Simulation summary

At the r²SCAN, for the best-conducting or the mean polarisation level, rock-salt lutetium monotelluride [#225] shows a lowest plasmon energy ħω_p (highest-conductivity or averaged polarization) of 2.64 eV.
At the r²SCAN, for the best-conducting or the mean polarisation level, Ag₆Al₇O₁₂ [#162] shows a lowest plasmon energy ħω_p (highest-conductivity or averaged polarization) of 1.64 eV.
At the r²SCAN+rVV10, for the best-conducting or the mean polarisation level, Ge5Te6Cl8 [P-3] shows a lowest plasmon energy ħω_p (highest-conductivity or averaged polarization) of 1.25 eV.